We ran r²SCAN+rVV10 on C$_{17}$H$_{14}$O$_{3}$S [P-1, no. 2] and found that its mean Bader effective charge Q$_{B}$ of C is -0.01 e, its mean Bader effective charge Q$_{B}$ of H is 0.07 e, its mean Bader effective charge Q$_{B}$ of O is -1.33 e and its mean Bader effective charge Q$_{B}$ of S is 3.20 e.

When HfNiSb [P-6m2] is calculated with r²SCAN, the mean Bader effective charge Q$_{B}$ of Hf is 1.60 e, the mean Bader effective charge Q$_{B}$ of Ni is -0.76 e and the mean Bader effective charge Q$_{B}$ of Sb is -0.84 e.

We ran r²SCAN+rVV10 on NaCeSeS [R3m, no. 160] and found that its mean Bader effective charge Q$_{B}$ of Na is 0.86 e, its mean Bader effective charge Q$_{B}$ of Ce is 1.84 e, its mean Bader effective charge Q$_{B}$ of Se is -1.32 e and its mean Bader effective charge Q$_{B}$ of S is -1.37 e.

We ran r²SCAN on Ti3InCN [P-3m1] and found that its mean Bader effective charge Q$_{B}$ of Ti is 1.56 e, its mean Bader effective charge Q$_{B}$ of In is -0.83 e, its mean Bader effective charge Q$_{B}$ of C is -1.98 e and its mean Bader effective charge Q$_{B}$ of N is -1.89 e.